First-principles data

9R-BaRuO3 (space group R-3m), (10-11) surface by DFT (r2SCAN) -> vacuum work function 2.75 eV
Rb4GeTcS6 (space group P1) by r²SCAN+rVV10 -> electron m* at 11° relative to the a–b plane normal 6.2 m0, effective mass of electrons at an angle of 11° to the crystallographic b axis 13 m0, m_e* at 12° from the (100) plane normal 15 m0